{"compound": "ordered Hf0.5Ti0.5Se2", "space_group": "P2/m", "method": "r2SCAN+rVV10", "crystal density [g/cm3]": 6.34, "formation energy ΔEcp relative to the most competing phases [meV atom⁻¹]": 15, "energy of cohesion [eV per atom]": 5.14}
{"compound": "Cs3NaSc2Cl9", "space_group": "P-3m1", "method": "r2SCAN+rVV10", "calculated full band gap of the gapped spin channel [eV]": 4.72}
{"compound": "Nb2NiPt3", "space_group": "C2", "method": "DFT-r2SCAN", "average DOS within approximately ±0.4 eV of the Fermi level [states/eV per atom]": 0.607, "shear modulus (VRH average) [GPa]": 99.78, "Hill Young's modulus EH [GPa]": 264.3, "Γ-point frequency of the computational cell's topmost phonon branch [cm⁻¹]": 260.0, "Poisson's ratio (Voigt–Reuss–Hill average)": 0.324, "longitudinal wave velocity of the polycrystalline aggregate [km/s]": 5.036}
{"compound": "MgInF3", "space_group": "C2/m", "method": "r2SCAN+rVV10", "single-crystal elastic constant C44 [GPa]": 11.3, "single-crystal elastic constant C55 [GPa]": 6.7, "single-crystal elastic constant C66 [GPa]": 19.8, "single-crystal elastic constant C15 [GPa]": -2.8, "single-crystal elastic constant C25 [GPa]": 6.3, "single-crystal elastic constant C35 [GPa]": 4.3}